First-principles data

NaI7O18 (space group P3, trigonal) by HSE06 -> theoretical band gap with SOC 3.90 eV